DFT results

Within r2SCAN, crystalline RhW on amorphous HfO2 with 2 O/nm² between them (remark: a learned potential made the glass; this method failed its lab check) is found to have an effective work function of 4.539 eV.
Within MACE-MPA-0 (machine-learned potential), Al1 Hf2 Ru4 Ti1 in No. 47 is found to have a B0 of 211 GPa.
Hf1 Ta4 Zr1 in No. 216 was studied in r2SCAN, where its reflectance at 450 nm equals 61 %, its reflectance at 550 nm equals 55 %, its reflectance at 633 nm equals 53 % and its reflectance at 650 nm equals 53 %.
Li1 O3 Rb1 Zn2 in No. 136 was studied in r2SCAN, where its energy above hull (E_hull) equals 0.0 meV atom⁻¹, its cohesive energy Ec equals 3.65 eV atom⁻¹ and its theoretical density equals 4.96 g/cm3.
Mn1 Ru2 in No. 164 was studied in PBEsol (remark: not the ground state), where its atomic volume equals 13.0 Å³ per atom.
Within r2SCAN, S dopant on the interfacial As site of the TiN(001)/In0.5Ga0.5As(001) contact (at a coverage of 0.72 × 10¹⁴ atoms cm⁻²) (remark: the Fermi level reaches a band edge; an idealized interface; this method failed its lab check on Si and Ge) is found to have a change in n-type Schottky barrier height (doped − undoped) of 0.15 eV.
Within r2SCAN, Ge3 La2 Pt4 Y1 in No. 115 is found to have an absorption cross section per unit volume of a small sphere in water from 400 to 700 nm of 16 μm²/μm³ and an absorption cross section per unit volume of a small sphere in water from 700 to 1350 nm of 8.0 μm²/μm³.
Within HSE06, Ba3 N4 Np1 in No. 31 is found to have a computed bandgap of 1.59 eV.